Simulation summary

r²SCAN run on orthorhombic BaPt2Zn3 (Cmcm, no. 63) finished: energy above hull = 0.0 meV/atom, cohesive energy = 3.63 eV/atom, states at Fermi level = 0.42 per eV per atom, unenhanced Sommerfeld coefficient = 6.00 mJ/(mol K²), density = 10.11 g/cm³, formation energy with spin-orbit coupling = -0.646 eV/atom
r²SCAN run on SrAg9Bi2 (R-3m) finished: energy above hull = 106 meV/atom, cohesive energy = 2.76 eV/atom, states at Fermi level = 0.44 per eV per atom, unenhanced Sommerfeld coefficient = 12.5 mJ/(mol K²), density = 9.53 g/cm³, formation energy with spin-orbit coupling = -0.067 eV/atom
r2SCAN+rVV10 run on Rb4Pa3USe8 (R-3m) finished: energy above hull = 19 meV/atom, cohesive energy = 4.78 eV/atom, states at Fermi level = 0.35 per eV per atom, unenhanced Sommerfeld coefficient = 13.1 mJ/(mol K²), density = 6.43 g/cm³, formation energy with spin-orbit coupling = -1.551 eV/atom
r²SCAN run on tetragonal Y2MgCu4Ga3 (P-4m2, no. 115) finished: energy above hull = 50 meV/atom, cohesive energy = 3.81 eV/atom, states at Fermi level = 0.55 per eV per atom, unenhanced Sommerfeld coefficient = 13.1 mJ/(mol K²), density = 6.35 g/cm³
r²SCAN run on orthorhombic Nb4Mo3Ir (Pmmm, no. 47) finished: energy above hull = 22 meV/atom, cohesive energy = 6.48 eV/atom, states at Fermi level = 0.66 per eV per atom, unenhanced Sommerfeld coefficient = 12.40 mJ/(mol K²), density = 10.69 g/cm³, formation energy with spin-orbit coupling = -0.269 eV/atom
r²SCAN run on monoclinic Fe3PtAs4 (Pm, no. 6) finished: energy above hull = 166 meV/atom, cohesive energy = 4.01 eV/atom, states at Fermi level = 0.44 per eV per atom, unenhanced Sommerfeld coefficient = 8.24 mJ/(mol K²), density = 8.96 g/cm³, formation energy with spin-orbit coupling = -0.105 eV/atom
r²SCAN run on Sc12CuIn3 (P4/mmm) finished: energy above hull = 71 meV/atom, cohesive energy = 3.97 eV/atom, states at Fermi level = 0.74 per eV per atom, unenhanced Sommerfeld coefficient = 28.0 mJ/(mol K²), density = 4.38 g/cm³
r²SCAN run on orthorhombic CoNi5Ga6 (Immm, no. 71) finished: energy above hull = 47 meV/atom, cohesive energy = 4.08 eV/atom, states at Fermi level = 0.37 per eV per atom, unenhanced Sommerfeld coefficient = 10.4 mJ/(mol K²), density = 8.94 g/cm³
r²SCAN run on orthorhombic Ca2Pt9Al16 (Immm, no. 71) finished: energy above hull = 6 meV/atom, cohesive energy = 5.19 eV/atom, states at Fermi level = 0.31 per eV per atom, unenhanced Sommerfeld coefficient = 20.0 mJ/(mol K²), density = 8.35 g/cm³, formation energy with spin-orbit coupling = -1.001 eV/atom
r2SCAN+U run on orthorhombic PbMn2OsO8 (Cmmm, no. 65) finished: energy above hull = 87 meV/atom, states at Fermi level = 0.17 per eV per atom, unenhanced Sommerfeld coefficient = 4.7 mJ/(mol K²), density = 7.88 g/cm³, formation energy with spin-orbit coupling = -1.469 eV/atom
r²SCAN run on monoclinic Y2Sc3Ir2 (C2/m, no. 12) finished: energy above hull = 55 meV/atom, cohesive energy = 5.63 eV/atom, states at Fermi level = 0.89 per eV per atom, unenhanced Sommerfeld coefficient = 14.77 mJ/(mol K²), density = 7.18 g/cm³, formation energy with spin-orbit coupling = -0.685 eV/atom
r²SCAN run on monoclinic Ca3Rh4Ga2 (C2/m, no. 12) finished: energy above hull = 79 meV/atom, cohesive energy = 4.34 eV/atom, states at Fermi level = 0.43 per eV per atom, unenhanced Sommerfeld coefficient = 9.27 mJ/(mol K²), density = 6.12 g/cm³
r2SCAN+rVV10 run on SnBi (I-4m2) finished: energy above hull = 91 meV/atom, cohesive energy = 2.92 eV/atom, states at Fermi level = 0.53 per eV per atom, unenhanced Sommerfeld coefficient = 2.48 mJ/(mol K²), density = 8.97 g/cm³, formation energy with spin-orbit coupling = 0.105 eV/atom
r²SCAN run on V5Mo4Au (P4/mmm) finished: energy above hull = 34 meV/atom, cohesive energy = 5.03 eV/atom, states at Fermi level = 0.64 per eV per atom, unenhanced Sommerfeld coefficient = 15.1 mJ/(mol K²), density = 9.48 g/cm³, formation energy with spin-orbit coupling = -0.108 eV/atom
r²SCAN run on tetragonal Zr2Si2TeSe (P4mm, no. 99) finished: energy above hull = 9 meV/atom, cohesive energy = 5.29 eV/atom, states at Fermi level = 0.15 per eV per atom, unenhanced Sommerfeld coefficient = 2.10 mJ/(mol K²), density = 5.85 g/cm³, formation energy with spin-orbit coupling = -1.040 eV/atom
r²SCAN run on monoclinic Ta12O29(PO4) (C2, no. 5) finished: energy above hull = 25 meV/atom, cohesive energy = 7.18 eV/atom, states at Fermi level = 0.18 per eV per atom, unenhanced Sommerfeld coefficient = 19.8 mJ/(mol K²), density = 7.26 g/cm³, formation energy with spin-orbit coupling = -2.993 eV/atom
r2SCAN+rVV10 run on monoclinic AmSe2Br2 (C2/m, no. 12) finished: energy above hull = 53 meV/atom, cohesive energy = 3.45 eV/atom, states at Fermi level = 0.60 per eV per atom, unenhanced Sommerfeld coefficient = 7.05 mJ/(mol K²), density = 6.32 g/cm³, formation energy with spin-orbit coupling = -1.251 eV/atom
r²SCAN run on orthorhombic YAg3Ga (Pmmn, no. 59) finished: energy above hull = 99 meV/atom, cohesive energy = 3.36 eV/atom, states at Fermi level = 0.37 per eV per atom, unenhanced Sommerfeld coefficient = 4.40 mJ/(mol K²), density = 8.17 g/cm³
r²SCAN run on trigonal SrCaAu2Ge2 (P-3m1, no. 164) finished: energy above hull = 41 meV/atom, cohesive energy = 3.81 eV/atom, states at Fermi level = 0.33 per eV per atom, unenhanced Sommerfeld coefficient = 4.74 mJ/(mol K²), density = 7.77 g/cm³, formation energy with spin-orbit coupling = -0.749 eV/atom
r2SCAN+rVV10 run on MnTaS4 (P2/m) finished: energy above hull = 31 meV/atom, cohesive energy = 5.00 eV/atom, states at Fermi level = 0.29 per eV per atom, unenhanced Sommerfeld coefficient = 4.14 mJ/(mol K²), density = 5.04 g/cm³, formation energy with spin-orbit coupling = -0.979 eV/atom
r²SCAN run on Sr2PtAu3In4 (P-4m2) finished: energy above hull = 41 meV/atom, cohesive energy = 3.56 eV/atom, states at Fermi level = 0.46 per eV per atom, unenhanced Sommerfeld coefficient = 10.9 mJ/(mol K²), density = 9.56 g/cm³, formation energy with spin-orbit coupling = -0.651 eV/atom
r²SCAN run on tetragonal ordered Pd7Ga0.5Al0.5 (P4/mmm, no. 123) finished: energy above hull = 16 meV/atom, cohesive energy = 4.28 eV/atom, states at Fermi level = 0.98 per eV per atom, unenhanced Sommerfeld coefficient = 18.48 mJ/(mol K²), density = 11.18 g/cm³
r²SCAN run on monoclinic Ba3Rh4Cu2 (C2/m, no. 12) finished: energy above hull = 8 meV/atom, cohesive energy = 4.12 eV/atom, states at Fermi level = 0.54 per eV per atom, unenhanced Sommerfeld coefficient = 11.52 mJ/(mol K²), density = 7.55 g/cm³
r²SCAN run on tetragonal BaTiSeS2 (P4/mmm, no. 123) finished: energy above hull = 82 meV/atom, cohesive energy = 4.84 eV/atom, states at Fermi level = 0.18 per eV per atom, unenhanced Sommerfeld coefficient = 2.05 mJ/(mol K²), density = 4.63 g/cm³
r²SCAN run on Sc12C5S (C2/m) finished: energy above hull = 29 meV/atom, cohesive energy = 5.67 eV/atom, states at Fermi level = 0.42 per eV per atom, unenhanced Sommerfeld coefficient = 17.6 mJ/(mol K²), density = 3.19 g/cm³
r²SCAN run on Hf5Pd3 (P4/mmm) finished: energy above hull = 30 meV/atom, cohesive energy = 6.04 eV/atom, states at Fermi level = 0.73 per eV per atom, unenhanced Sommerfeld coefficient = 13.84 mJ/(mol K²), density = 13.18 g/cm³, formation energy with spin-orbit coupling = -0.529 eV/atom
r²SCAN run on La2RhCu (P21/m) finished: energy above hull = 16 meV/atom, cohesive energy = 4.79 eV/atom, states at Fermi level = 0.74 per eV per atom, unenhanced Sommerfeld coefficient = 7.00 mJ/(mol K²), density = 7.57 g/cm³
r²SCAN run on tetragonal Ca4YAu5 (P4/mmm, no. 123) finished: energy above hull = 35 meV/atom, cohesive energy = 3.80 eV/atom, states at Fermi level = 0.67 per eV per atom, unenhanced Sommerfeld coefficient = 15.8 mJ/(mol K²), density = 8.75 g/cm³, formation energy with spin-orbit coupling = -0.852 eV/atom
r²SCAN run on rhombohedral SrAgIn2 (R3m, no. 160) finished: energy above hull = 93 meV/atom, cohesive energy = 2.74 eV/atom, states at Fermi level = 0.35 per eV per atom, unenhanced Sommerfeld coefficient = 3.32 mJ/(mol K²), density = 6.14 g/cm³
r²SCAN run on monoclinic CoNiRh (P21/m, no. 11) finished: energy above hull = 41 meV/atom, cohesive energy = 4.92 eV/atom, states at Fermi level = 0.94 per eV per atom, unenhanced Sommerfeld coefficient = 6.63 mJ/(mol K²), density = 10.22 g/cm³
r²SCAN run on orthorhombic Mg2Pt4B (Cmmm, no. 65) finished: energy above hull = 71 meV/atom, cohesive energy = 5.26 eV/atom, states at Fermi level = 0.27 per eV per atom, unenhanced Sommerfeld coefficient = 4.55 mJ/(mol K²), density = 13.36 g/cm³, formation energy with spin-orbit coupling = -0.605 eV/atom
r²SCAN run on triclinic Ca4IrIn (P-1, no. 2) finished: energy above hull = 0.0 meV/atom, cohesive energy = 3.41 eV/atom, states at Fermi level = 0.41 per eV per atom, unenhanced Sommerfeld coefficient = 5.82 mJ/(mol K²), density = 4.36 g/cm³, formation energy with spin-orbit coupling = -0.428 eV/atom